MgGeBr4 (space group R-3m, no. 166); r²SCAN+rVV10 shifted to the HSE06 gap; refractive index n (λ → ∞) 2.17; optical dielectric constant 4.70; optical constant n at 589 nm 2.27; long-wavelength birefringence 0.048; birefringence Δn at 589 nm 0.065; Abbe number 15